Computed values

ordered SnS0.8Te0.2 (space group R-3m) was studied in r2SCAN meta-GGA, where its theoretical density equals 5.439 g cm⁻³, its mean nearest-neighbour distance equals 2.940 Å, its a-axis length equals 4.193 Å, its lattice parameter c equals 51.09 Å and its average nearest-neighbor distance at the 6-coordinate Sn site equals 2.962 Å.
Within r2SCAN meta-GGA, ScGeSbTe4 (space group P2_1/m) is found to have a theoretical density of 5.60 g cm⁻³, an energy relative to the most stable decomposition products of 20 meV/atom and a cohesion energy of 3.35 eV per atom.
Sr2PtTiO6 (space group P2_1/c) was studied in r2SCAN meta-GGA, where its theoretical density equals 7.06 g cm⁻³.
Ir7Ga (space group Fm-3m) was studied in DFT (PBEsol), where its theoretical density equals 20.93 g cm⁻³, its energy relative to the most stable decomposition products equals 25 meV/atom and its electronic density of states at the Fermi level N(EF) equals 0.79 per eV per atom.
YMg4Pd (space group Cmcm) was studied in r2SCAN meta-GGA, where its theoretical density equals 3.58 g cm⁻³, its energy relative to the most stable decomposition products equals 32 meV/atom, its cohesion energy equals 2.85 eV per atom and its electronic density of states at the Fermi level N(EF) equals 0.56 per eV per atom.
Within r2SCAN meta-GGA, Hf3NiN (space group Cmcm) is found to have a theoretical density of 13.06 g cm⁻³, a mean nearest-neighbour distance of 2.329 Å, an a-axis length of 3.262 Å, a b of 10.96 Å, a lattice parameter c of 8.654 Å and an average nearest-neighbor distance at the 2-coordinate Hf site of 2.258 Å.
ordered HgSe0.5S0.5 (space group I-42d) was studied in r²SCAN+rVV10, where its theoretical density equals 7.81 g cm⁻³.
Ca2MgTaO5F (space group Pc) was studied in r2SCAN meta-GGA, where its theoretical density equals 5.32 g cm⁻³, its energy relative to the most stable decomposition products equals 30 meV/atom and its cohesion energy equals 6.25 eV per atom.
Within r2SCAN meta-GGA, CaLa4Si3O13 (space group P63) is found to have a theoretical density of 5.12 g cm⁻³, an energy relative to the most stable decomposition products of -41 meV/atom and a cohesion energy of 6.84 eV per atom.
DyAl3C3 (space group P6_3/mmc) was studied in r2SCAN meta-GGA, where its theoretical density equals 5.31 g cm⁻³ and its energy relative to the most stable decomposition products equals -100 meV/atom.
V4CrSe4 (space group I4/m) was studied in r2SCAN meta-GGA, where its theoretical density equals 6.186 g cm⁻³, its mean nearest-neighbour distance equals 2.476 Å, its a-axis length equals 8.984 Å, its lattice parameter c equals 3.803 Å and its average nearest-neighbor distance at the 6-coordinate Se site equals 2.596 Å.
Within r²SCAN+rVV10, Ti30.3Pb4.5O65.2 glass (remark: a learned potential made the glass) is found to have a density (d) of 4.687 g cm⁻³, an E-modulus of 102 GPa, an avg. CN of cations of 5.72, an average bond distance of 2.042 Å and an energy of formation of -3.13 eV per atom.